Calculated properties

Compound, Symmetry, Theory, Result
Hf₅S₆Se₄, "C2/m, monoclinic", r²SCAN+D3(BJ), unit cell volume 708.6 Å³; number of formula units Z 2
kyanite (Al₂SiO₅), -, rigid-ion Morse (force field), unit cell volume (Z = 4) 290.8 Å³
InSb, "Imm2, orthorhombic", PBEsol, unit cell volume (Z = 2) 106.8 Å³
BaSrTi₂O₆, "Pmm2, orthorhombic", PBEsol, unit cell volume 123.0 Å³; number of atoms in the cell 10; volume per atom 12.30 Å³